DFT results

Crystal  Space group  Functional  Result
Rh<sub>4</sub>B  Pm-3m  GGA-PBE  volume of the unit cell (5 atoms) 66.75 Å³
LaNi3Rh2  Cmmm  HSE  volume of the unit cell (Z = 2) 181.9 Å³
Li<sub>2</sub>CdPd  Fm-3m  GGA-PBEsol  cell volume (Z = 4) 233.4 Å³
BaSrPtGe  R3m  WC  volume of the unit cell (hexagonal axes, Z = 3) 421.2 Å³; volume per atom 35.10 Å³
Y<sub>3</sub>CdN  P4/mmm  PET-OMat-S (machine-learned potential)  cell volume V (5 atoms) 112.3 Å³; volume per atom 22.45 Å³
Cs<sub>3</sub>CrCl<sub>7</sub>  P2<sub>1</sub>/c  r2SCAN+U+rVV10  conventional cell volume 673.9 Å³; number of formula units Z 2
ScTe<sub>5</sub>  P-1  r²SCAN  unit cell volume 422.0 Å³; number of atoms in the cell 12
AlBCS  P3m1  r2SCAN+rVV10  cell volume 48.41 Å³; number of atoms in the cell 4
BaMnP  P4/nmm  GGA-PBEsol  conventional cell volume 144.7 Å³; number of atoms in the cell 6
Ga<sub>2</sub>Al<sub>10</sub>As<sub>3</sub>P<sub>5</sub>Sb<sub>4</sub>  Cm  PET-MAD-S 1.6 (machine-learned potential)  cell volume V 1148 Å³; number of formula units Z 2
Mo<sub>3</sub>N<sub>2</sub>  I4/mmm  GGA-PBE  cell volume V 112.7 Å³; number of atoms in the cell 10; volume per atom 11.27 Å³
V<sub>2</sub>Sn<sub>3</sub>S<sub>3</sub>Se<sub>7</sub>  P3m1  r2SCAN+D3(BJ)  unit cell volume (15 atoms) 344.6 Å³